## GaRbP (C2/m)
rMS-RPBEl results
conduction-band effective mass: 0.26 m_e